Calculated properties

r2SCAN+rVV10 gives CrAlSe3 (P21/m) a conventional cell volume of 234.8 Å³ and a number of atoms in the cell of 10.